DFT results

compound & symmetry & case & theory & remark & result \\
\hline
monoclinic VPu2K2S6 & C2/m & - & r2SCAN+rVV10 & - & heat of formation -1.69 eV atom⁻¹ \\
YRh4CuGa2 & P4/mmm & - & MS0 & - & theoretical E_g 0.00 eV \\
orthorhombic BiSnInSr & Pmmm & - & r2SCAN+rVV10 & - & real dielectric function ε_1(633 nm) -20; imaginary dielectric function ε_2(633 nm) 21 \\
BaMgSn & P4/nmm & - & DFT (r2SCAN) & - & Fermi-level density of states 0.087 per eV per atom \\
monoclinic Au3Pd2Mn2 & C2/m & - & DFT (r2SCAN) & - & highest spin moment in any atom-centred sphere 4.21 Bohr magnetons \\
RbTiO(PO4) & Pna21 & Al on Ti's site, site 4a at 0.25 0.76 0.82 & r2SCAN with HSE06 band edges & - & (+1/0) charge transition level above the VBM 0.96 eV; donor ionization energy (+1/0) 3.83 eV; acceptor ionization energy (0/−1) 1.34 eV; (0/−1) charge transition level below the CBM 3.45 eV \\
hexagonal GaAuHf & P-6m2 & hole-type charge carriers & r2SCAN + spin-orbit coupling & The undoped crystal's own electrons and holes change the coefficient by 10 μV/K or more up to 10²¹ per cm³ at 300 K, up to 10²¹ at 600 K and up to 10²¹ at 900 K, and the second set's often at heavier doping and lower temperature too. Those values, of which some even have their sign reversed, hang on the overlap, and on giving electrons and holes the same relaxation time. HSE06 gives these bands no gap & Seebeck coefficient (1e+18 cm⁻³ doping, 300 K) -16 uV/K; Seebeck coefficient (1e+19 cm⁻³ doping, 300 K) -16 uV/K; Seebeck coefficient (1e+20 cm⁻³ doping, 300 K) -16 uV/K; Seebeck coefficient (1e+21 cm⁻³ doping, 300 K) -3 uV/K \\
orthorhombic AgPd5Ni3 & Cmmm & - & DFT (r2SCAN) & the magnetic order is undecided & site magnetic moment (max.) 1.10 Bohr magnetons; saturation magnetization 0.35 T; modulus of the electron spin polarization P(E_F) 59 %; E(lowest non-FM order) − E(FM) 2 meV per magnetic atom \\
orthorhombic Al2IrY & Cmcm & - & DFT (r2SCAN) & - & V_zz(Y) -11.1 ×10²¹ V/m²; quadrupole asymmetry parameter for yttrium 0.67; V_zz(Al) 2.72 ×10²¹ V/m²; quadrupole asymmetry parameter for aluminum 0.19; Al quadrupolar coupling constant C_Q (absolute value) 9.65 MHz; max. NQR freq. (Al) 2.88 MHz \\
cubic PtHgRb2Br6 & Fm-3m & - & r2SCAN+rVV10 & - & heat of formation -1.04 eV atom⁻¹ \\
tetragonal BeZn3S4 & I-42m & erbium at the zinc position (Er_Zn), site 2a: 0 0 0 & r2SCAN with HSE06 band edges & - & free-to-bound emission linewidth at 300 K (hole capture in charge state 0) 0.30 eV \\
RhPt6Cu5 & Immm & - & DFT (r2SCAN) & - & real dielectric function ε_1(633 nm) -17; imaginary dielectric function ε_2(633 nm) 21 \\
As2Se2S & C2/m & Co on As's site, site 4i at 0.29 0 0.87 & r2SCAN+rVV10 with HSE06 band edges & further charges may be stable & acceptor ionization energy (0/−1) 0.71 eV; (0/−1) charge transition level below the CBM 0.40 eV; (−1/−3) charge transition level above the VBM 0.88 eV; (−1/−3) charge transition level below the CBM 0.23 eV; (−3/−4) charge transition level above the VBM 0.94 eV; (−3/−4) charge transition level below the CBM 0.17 eV \\
vertical WSSe/MoTe2 heterostructure of monolayers & - & - & r2SCAN+rVV10 with HSE06 band edges & - & conduction band lineup (WSSe measured from MoTe2) 0.376 eV \\
orthorhombic W4YO12 & Fmmm & - & r2SCAN+U & - & plasma frequency ω_p 2.89 eV; r.m.s. Fermi speed 6.15 ×10⁵ m/s; ρ_0λ product 38.8 ×10⁻¹⁶ Ω m²; lowest plasma frequency ω_p 2.20 eV; maximum plasma frequency 3.89 eV; figure of merit ρλ along the optimal transport axis 22.9 ×10⁻¹⁶ Ω m² \\
Mn10FeCo & Cmmm & 1 + 1 superlattice & PBEsol+DMFT & - & largest long-lived d-shell local moment in the paramagnetic state 0.818 Bohr magnetons; maximum short-time (τ = 0) d-shell moment 2.201 Bohr magnetons; quasiparticle mass enhancement factor m*/m_b 1.920 \\